Simulation summary

formula & space group & functional & result \\
\hline
rhombohedral GeSn9 & R3m & r2SCAN & cell volume V (hexagonal axes, 30 atoms) 1023 Å³ \\
orthorhombic Ba3Ti2SnO9 & Cmmm & MACE-MPA-0 (machine-learned potential) & volume of the unit cell (30 atoms) 407.2 Å³ \\